## KNi2NbO6 (space group P312)
r2SCAN+rVV10 results
cell volume V: 139.4 Å³
number of formula units Z: 1

## chalcopyrite TlCuSe2
r2SCANh results
conventional cell volume (16 atoms): 407.2 Å³
volume per atom: 25.45 Å³

## orthorhombic ZnSc2In (space group Cmcm)
DFT-HSE06 results
cell volume: 330.8 Å³
number of atoms in the cell: 16

## orthorhombic Y4IrCu3 (space group Pmm2)
DFT-r2SCAN results
conventional cell volume: 172.2 Å³
number of atoms in the cell: 8

## monoclinic La6PAs5 (space group C2/m)
DFT-r2SCAN results
cell volume (24 atoms): 706.4 Å³

## CsCrCl3 (space group C2/c)
r2SCAN+rVV10 results
volume of the conventional unit cell (20 atoms): 542.6 Å³
volume per atom: 27.13 Å³

## CaLu6SnO12 (space group R3)
DFT-HSE06 results
volume of the conventional unit cell (hexagonal axes): 811.2 Å³
number of atoms in the cell: 60
volume per atom: 13.52 Å³

## tetragonal In2SnS (space group I-42d)
DFT-r2SCAN results
volume of the conventional unit cell: 497.1 Å³
number of atoms in the cell: 16

## monoclinic Nb3VO10 (space group Pm)
rev-vdW-DF2 results
volume of the unit cell: 174.8 Å³
number of atoms in the cell: 14

## hexagonal RbLi2CuS2 (space group P-6m2)
DFT-PBEsol results
unit cell volume: 116.9 Å³
number of atoms in the cell: 6
volume per atom: 19.48 Å³

## triclinic (C16H17ONSe)(C16H17O2N) (space group P1)
r2SCAN+D4 results
conventional cell volume: 636.5 Å³
number of formula units Z: 1
volume per atom: 8.840 Å³

## orthorhombic PtNiSi2 (space group Pmn2_1)
MACE-MPA-0 (machine-learned potential) results
volume of the unit cell: 110.4 Å³
number of atoms in the cell: 8

## orthorhombic NbSiO4 (space group Cmmm)
AM05 results
unit-cell volume: 116.3 Å³
number of atoms in the cell: 12

## Ba2SrMg (space group Cmmm)
DFT-PBEsol results
volume of the unit cell (Z = 2): 381.3 Å³

## monoclinic MgAg8Sn2 (space group C2/m)
DFT-PBEsol results
volume of the unit cell (Z = 2): 396.1 Å³

## trigonal Li2TeF6 (space group P312)
SevenNet-l3i5 (machine-learned potential) results
volume of the unit cell: 114.8 Å³
number of atoms in the cell: 9
volume per atom: 12.76 Å³

## triclinic C11H8Br3O7Re (space group P-1)
r2SCAN+rVV10 results
unit-cell volume (60 atoms): 750.0 Å³

## monoclinic Ba2Pb(BO3)2 (space group C2/m)
DFT-r2SCAN results
volume of the unit cell: 328.2 Å³
number of formula units Z: 2

## hexagonal Ca3AgAu2P3 (space group P6_3/mmc)
DFT-r2SCAN results
unit cell volume: 374.6 Å³
number of formula units Z: 2

## tetragonal gamma-lithium aluminate
MS2 results
cell volume V (16 atoms): 165.4 Å³
volume per atom: 10.34 Å³

## rhombohedral In3Al2As5 (space group R3m)
DFT-PBEsol results
volume of the unit cell (hexagonal axes): 778.9 Å³
number of atoms in the cell: 30

## hexagonal KNaSeO3 (space group P6_3)
DFT-PBE results
unit cell volume: 202.1 Å³
number of formula units Z: 2

## orthorhombic WMoP2I2 (space group Pmc2_1)
r2SCAN+D3(BJ) results
cell volume: 269.4 Å³
number of atoms in the cell: 12

## tetragonal Pb2SeTe (space group P4/nmm)
SOGGA results
cell volume V: 244.1 Å³
number of formula units Z: 2